Simulation summary

formula & symmetry & method & remark & result \\
\hline
Fe3Br8 & C2/m & r2SCAN+U+rVV10 & - & nearest neighbours (Fe–Br) 2.29 Å \\
hexagonal SrTiSi₃O₉ & P-6c2 & DFT-r2SCAN & - & electrons per atom (filled shells, Ti 3d) 1.9; band centre from the valence band top (filled shells, Ti 3d) -3.38 eV; electrons per atom (filled shells, Si 3p) 0.9; band centre from the valence band top (filled shells, Si 3p) -4.43 eV; electrons per atom (filled shells, O 2p) 5.1; band centre from the valence band top (filled shells, O 2p) -2.64 eV \\
rhombohedral RaThBi₂ & R-3m & r2SCAN+rVV10 & - & electron mass (in the ab plane) 0.27 m_e; electron mass (along c) 0.25 m_e \\
monoclinic Sr₅MgSe₅S & Cm & DFT-r2SCAN & doubtful & mean electron effective mass 0.41 m_e \\